Calculated properties

Calculations on 1T-ZrTe2 (space group P-3m1) with HSE06+D3(BJ) yield a calculated bandgap energy of 0.00 eV. With r2SCAN, we obtain for Np2NCl3 (space group C2/m) a shortest Np–N distance of 2.28 Å and a shortest Np–Cl distance of 2.83 Å. Calculations on ScZrInGa (space group P4mm) with r2SCAN (remark: metallic, and in good metals electrons carry most of the heat) yield an electronic thermal conductivity LσT at 300 K (Wiedemann–Franz) of 18 W/(m·K), a B/G ratio of 2.19, a speed of longitudinal sound waves of 4.70 km s⁻¹, a transverse acoustic velocity of 2.50 km s⁻¹, a Debye sound velocity vD of 2.79 km s⁻¹, a Debye temperature of 305 K and a minimum lattice thermal conductivity of 0.72 W/(m·K). With r²SCAN+rVV10 on a learned potential's paths, we obtain for F interstitial migration in Ba5Sb3F (space group I4/mcm) (ion charge: -1, path: the easiest that leads in all three directions) a migration barrier Em for 3D percolation of 1.72 eV. Calculations on Co2IBr3 (space group P2221) with r²SCAN+U yield a volume of 33.1 Å³ per atom. Calculations on Sr2B2O5 (space group P-1) with r2SCAN (remark: without LO-TO splitting) yield a highest Γ-point phonon frequency of 1427 cm^-1. With r²SCAN+rVV10, we obtain for BaW3N6 (space group P63/mcm) a volume of 14.8 Å³ per atom. Calculations on Heusler NbRu2Ga with SevenNet-l3i5 (machine-learned potential) yield a frequency of the lowest Γ-point optical mode (negative values denote imaginary frequencies) of 141.2 cm^-1. With r2SCAN, we obtain for the (001) facet of La2NiRh2 (space group Cmce) (terminated by half a layer of Ni over La) a workfunction of 2.41 eV. Calculations on AgIn2SbO6 (space group R3) with r2SCAN yield a Sb 5s orbital occupancy per atom of 0.7, a normalized first moment of the occupied Sb 5s projected density of states about the VBM of -8.63 eV, a Sb 5p orbital occupancy per atom of 1.1, a normalized first moment of the occupied Sb 5p projected density of states about the VBM of -5.20 eV, an O 2p orbital occupancy per atom of 5.0 and a normalized first moment of the occupied O 2p projected density of states about the VBM of -3.30 eV. With PET-MAD-S 1.6+D3(BJ) (machine-learned potential), we obtain for a 2D form of CdHgAsBr (space group Pmma) (layer count 1) an energy of cleavage of 0.38 J/m^2. Calculations on Mn3Si2Te6 (space group P-31c) with r²SCAN+rVV10 yield a Mn 3d orbital occupancy per atom of 5.4, a normalized first moment of the occupied Mn 3d projected density of states about the VBM of -3.53 eV, a Si 3p orbital occupancy per atom of 2.6, a Te 5s orbital occupancy per atom of 1.8, a normalized first moment of the occupied Te 5s projected density of states about the VBM of -11.44 eV and a Te 5p orbital occupancy per atom of 4.6. With r²SCAN+rVV10, we obtain for Ba8AgO2 (space group C2/c) a bulk modulus B0 of 10 GPa. Calculations on C2H7K2NO13V2 (space group P-1) with r²SCAN+U+rVV10 shifted to the HSE06 gap yield a 589 nm refractive index along an indicatrix axis inclined at 56° to b of 1.74, an index of refraction at 589 nm almost perpendicular to the ab-plane of 1.77 and a refractive index at 589 nm in a direction 32° from the a axis of 1.84. With r2SCAN, we obtain for Ag2CdSiSe2S2 (space group Fmm2) (remark: signs depend on the cell's orientation) a lattice-mediated part of the Pockels coefficient r51 of 2.19 pm/V, a lattice-mediated part of the Pockels coefficient r23 of -1.14 pm/V, a lattice-mediated part of the Pockels coefficient r42 of -0.82 pm/V, a lattice-mediated part of the Pockels coefficient r13 of 1.39 pm/V and a lattice-mediated part of the Pockels coefficient r33 of 0.09 pm/V. Calculations on Y2Cu4ZnGe3 (space group P-4m2) with r2SCAN yield an Y 4d orbital occupancy per atom of 2.2, a mean energy of the filled yttrium 4d states measured from the Fermi level of -2.52 eV, a Cu 3d orbital occupancy per atom of 9.7, a mean energy of the filled copper 3d states measured from the Fermi level of -3.55 eV, a Zn 3d orbital occupancy per atom of 10 and a mean energy of the filled zinc 3d states measured from the Fermi level of -7.51 eV.